[HSE06] Li3ScI6 (space group C2): calculated min. direct gap = 3.43 eV, calculated Eg (with SOC) = 3.00 eV, calculated lowest direct bandgap including spin-orbit interaction = 3.15 eV
[HSE06] CaTi2SnO6 (space group Amm2): calculated min. direct gap = 2.99 eV, calculated Eg (with SOC) = 2.99 eV, crystal density = 4.51 g/cm3, energy relative to competing phases = 44 meV atom⁻¹
[HSE06] Ga3N2O2F11 (space group C2/c): calculated min. direct gap = 5.16 eV
[HSE06] KLi2AcCl6 (space group R3): calculated min. direct gap = 6.18 eV, calculated Eg (with SOC) = 6.15 eV, calculated lowest direct bandgap including spin-orbit interaction = 6.15 eV
[HSE06] Mg9W12(OH)2S24Br16 (space group P3): calculated min. direct gap = 1.66 eV
[HSE06] Li2LaPuSe4 (space group P2/m): calculated min. direct gap = 2.11 eV
[rVV10] GdScO3 (space group Pnma): calculated min. direct gap = 3.17 eV
[HSE06] Ca6CBi2 (space group Fm-3m): calculated min. direct gap = 1.17 eV
[HSE06] NaAsTe2 (space group C2): calculated min. direct gap = 1.28 eV
[HSE06] CuB2C8N8 (space group C2/m): calculated min. direct gap = 4.82 eV
[HSE06] ScGeSbTe4 (space group Pnma): calculated min. direct gap = 0.73 eV
[r2SCAN+U] Ca2FeVO6 (space group P21/c): calculated min. direct gap = 1.72 eV
[HSE06] C6H10MnN8O (space group P-1): calculated min. direct gap = 2.57 eV
[r2SCAN+rVV10] Rb2AgTaSe4 (space group Fddd): calculated min. direct gap = 2.38 eV, calculated Eg (with SOC) = 2.36 eV
[HSE06] Pb6TeO6F6 (space group R-3): calculated min. direct gap = 4.09 eV
[HSE06] Re2SeS3 (space group P-1): calculated min. direct gap = 1.69 eV, calculated Eg (with SOC) = 1.48 eV, calculated lowest direct bandgap including spin-orbit interaction = 1.48 eV